Formula; Symmetry; Functional; Result
Cu5InTe4; #1; r²SCAN; "unit cell volume 237.1 Å³; number of atoms in the cell 10; volume per atom 23.71 Å³"
Mn3GaN; #221; MACE-MPA-0 (machine-learned potential); unit cell volume (5 atoms) 55.01 Å³
ZrSbSe; #71; PET-OMAD-S (machine-learned potential); unit cell volume (Z = 4) 271.7 Å³
Mo6TlTe8; R-3; PET-OMat-S (machine-learned potential); "unit cell volume (hexagonal axes) 1179 Å³; number of formula units Z 3"